Task: estimate the r²SCAN result for Sr2Au3Zn4Al (space group P-4m2).
Answer: conventional cell volume 209.0 Å³ and number of formula units Z 1